Rh₆Zn₂B (Fm-3m); DFT (r2SCAN); unscreened Drude plasma energy 5.09 eV; energy of the lowest plasmon mode 19.83 eV; localized surface plasmon resonance quality factor −ε_1/ε_2 at 633 nm 0.97; solar absorptance of an opaque sample 26 %; light transmittance τ_v of a 10 nm layer 26 %; average imaginary part of the interband relative permittivity (800–2500 nm) 73
Sr2Au3ZnSb4 (P-4m2); r2SCAN+rVV10; average imaginary part of the interband relative permittivity (800–2500 nm) 14
LaAuBi (R-3m); r2SCAN+rVV10; unscreened Drude plasma energy 2.82 eV; energy of the lowest plasmon mode 11.90 eV; solar absorptance of an opaque sample 48 %; light transmittance τ_v of a 10 nm layer 32 %; hyperbolic window width 0.00 eV; average imaginary part of the interband relative permittivity (800–2500 nm) 31
Sn2ZnO3 (Pmn21); r2SCAN+D3(BJ); unit-cell edge length a 3.312 Å; unit cell dimension b 4.701 Å; cell parameter along the c axis 14.09 Å; mass per unit volume 5.312 g cm⁻³; average nearest-neighbor distance 1.990 Å; average layer spacing d_avg 4.701 Å
ScAuGa2 (Cmcm); DFT (r2SCAN); elastic constant C44 36.1 GPa; elastic constant C55 69.1 GPa; elastic constant C66 30.0 GPa
GeBi₂Te₄ (R-3m), +0.75% axial strain in the [1-100] direction; r2SCAN+rVV10; mean transverse normal strain -0.223 %
gallium antimonide (GaSb); hybrid DFT (HSE06); calculated energy gap 0.78 eV; vs experiment: band gap = 0.67 eV (298 K)
Mg3TeSe2 (Cmc21); an optimally tuned hybrid with spin-orbit coupling; calculated energy gap 4.29 eV
SbO₂(OH) (P2₁/c); DFT (r2SCAN); net spin moment 0.00 Bohr magnetons per atom
Pb₄Si₃C (P3m1); HSE12; lowest ω_opt(Γ) (< 0 if imaginary) 31.91 cm^-1
aluminum monotelluride (AlTe) (Fmm2); r2SCAN+rVV10; density of states effective mass of holes 0.97 mₑ; effective valence band density of states (300 K) 2.4e+19 cm⁻³; energy separation between the two highest valence bands 1.00 eV
TiNb5 (Cmmm); DFT (r2SCAN); real part of the dielectric constant at a wavelength of 633 nm -4.5; absorptive part ε_2 of the complex permittivity for 633 nm light 16
Hf₃Ge₃N₈ (R-3m), under biaxial strain of +1.5% in the (11-20) plane; DFT (r2SCAN); static ε_r 26.6
YZnInSe3 (Cmcm); r2SCAN+rVV10; energy separation between the two highest valence bands 0.66 eV
C₁₄H₁₆CuN₂O₆ (P2₁/c); r2SCAN+rVV10; mean atoms-in-molecules (AIM) basin volume for N 12.9 Å³; mean atoms-in-molecules (AIM) basin volume for H 5.0 Å³; mean atoms-in-molecules (AIM) basin volume for Cu 9.4 Å³; mean atoms-in-molecules (AIM) basin volume for C 9.4 Å³; mean atoms-in-molecules (AIM) basin volume for O 16.3 Å³
Ti2MnPdPt2Al2 (P-4m2); DFT (r2SCAN); modulus of elasticity in shear 45.4 GPa; tensile modulus 124 GPa; Poisson's ratio (μ) 0.37; mass per unit volume 9.85 g cm⁻³; bulk modulus under hydrostatic loading 158 GPa; A_U 3.8